Simulation summary

- TaSi in #65: PBEsol unit cell volume (Z = 2) 61.72 Å³
- TaS2IBr in P-1: r2SCAN+D3(BJ) conventional cell volume (10 atoms) 265.2 Å³
- Li15Sb2As3 in #63: r2SCANh unit-cell volume 1391 Å³, number of atoms in the cell 80, volume per atom 17.39 Å³
- Ta9Rh2B8 in #71: PBE unit cell volume (Z = 2) 457.5 Å³
- Mg2Zn3O5 in #44: r2SCAN conventional cell volume 236.7 Å³, number of formula units Z 2
- BaOs2B2 in I4/mmm: r2SCAN volume of the unit cell 184.1 Å³, number of atoms in the cell 10
- Ga4SnO8 in C2/m: MACE-MPA-0 (machine-learned potential) unit cell volume 312.8 Å³, number of atoms in the cell 26
- Y2Sc4C3Bi3 in #15: r2SCAN cell volume (Z = 4) 966.2 Å³
- FeCd3Se4 in P-42m: r2SCAN unit cell volume 218.2 Å³, number of atoms in the cell 8
- NaBaAs in #189: r2SCAN cell volume V (9 atoms) 272.9 Å³
- Ga5P2As2Sb in #119: PBEsol conventional cell volume (20 atoms) 453.5 Å³, volume per atom 22.67 Å³
- Ir3MgN in #221: PBE volume of the conventional unit cell (5 atoms) 68.81 Å³
- Ag2ZnSiS2Te2 in C2: r2SCAN cell volume (16 atoms) 397.1 Å³
- dolomite-type SrMg(CO3)2: r2SCAN volume of the conventional unit cell (hexagonal axes) 343.8 Å³, number of atoms in the cell 30
- YC2 in #69: HSE06 unit cell volume (12 atoms) 165.8 Å³
- V3Se2Te4 in #187: rVV10 unit cell volume 228.3 Å³, number of atoms in the cell 9
- ZrCu2Ge in #225: HSE06 volume of the unit cell 241.0 Å³, number of atoms in the cell 16
- Ca2Pt2Cd in Immm: PBEsol unit cell volume (Z = 2) 217.4 Å³
- CaMgScIn in #216: r2SCAN conventional cell volume 404.7 Å³, number of atoms in the cell 16
- BaAl4Se7 in #7: PBEsol conventional cell volume (Z = 2) 621.1 Å³, volume per atom 25.88 Å³
- Nb6WPd in #139: r2SCAN+D3(BJ)-ATM volume of the unit cell (16 atoms) 275.1 Å³
- K2AsP2 in #69: r2SCAN+rVV10 cell volume 1158 Å³, number of atoms in the cell 40, volume per atom 28.95 Å³
- In6As5P in #8: PBE conventional cell volume 697.3 Å³, number of atoms in the cell 24, volume per atom 29.06 Å³
- Zn6Te5S in #23: r2SCAN cell volume 588.4 Å³, number of atoms in the cell 24, volume per atom 24.52 Å³
- TiCo2Ni in #123: PBEsol unit-cell volume (4 atoms) 44.72 Å³
- La2VIr4Si3 in #115: r2SCAN cell volume V 177.5 Å³, number of formula units Z 1
- AuCu in #221: MACE-MPA-0 (machine-learned potential) volume of the unit cell (2 atoms) 30.25 Å³
- ZnBe2S3 in #144: r2SCAN cell volume V 576.4 Å³, number of atoms in the cell 36, volume per atom 16.01 Å³
- Ca8BiAsTe4Br2 in C222: PBEsol unit cell volume 961.1 Å³, number of atoms in the cell 32
- SnZn3Se4 in R3m: PBEsol cell volume V (hexagonal axes) 604.0 Å³, number of atoms in the cell 24
- AlRuO4 in P21/c: r2SCAN unit cell volume (12 atoms) 117.5 Å³, volume per atom 9.790 Å³
- Cu3Mo2O10 in #14: r2SCAN volume of the conventional unit cell 413.7 Å³, number of formula units Z 2